Computed values

[r2SCAN] MgCdO₂ (R3̄m, No. 166), neutral O vacancy (V_O), in the oxygen-rich limit: defect formation energy without geometry optimisation = 4.96 eV, change in net magnetisation = 0.0 μB
[r2SCAN] eulytite-type Bi₄Ge₃O₁₂, neutral Ge vacancy (V_Ge), in the germanium-rich limit: defect formation energy without geometry optimisation = 11.62 eV, change in net magnetisation = 2 μB
[r²SCAN+rVV10] Ca₄Bi₂Te (I4̄2d, No. 122), neutral Te vacancy (V_Te), in the tellurium-rich limit: defect formation energy without geometry optimisation = 4.44 eV, change in net magnetisation = 0.0 μB